compound, space group, method, isotropically averaged linear thermal expansion coefficient (TEC) at room temperature [ppm/°C], macroscopic Grüneisen parameter at room temperature, constant-pressure heat capacity (Cp) at room temperature [J/(mol K)], absolute entropy at 298.15 K [J/(mol K)]
Y3InAg2, P-3m1, PET-OMAD-S (machine-learned potential), 15.99, 1.869, 150.42, 276.66